Simulation summary

tetragonal TaTiNi$_2$Ge$_4$ (P4mm, #99), at 10 GPa by DFT-r2SCAN -> lowest zone-center optical phonon frequency (negative if imaginary) 114.5 1/cm
monoclinic Na$_4$AuHCl$_2$ (P2/m, #10) by r2SCAN+D3(BJ)-ATM -> lowest zone-center optical phonon frequency (negative if imaginary) 43.30 1/cm, average electronic part of the relative permittivity 3.491, directionally averaged long-wavelength refractive index 1.868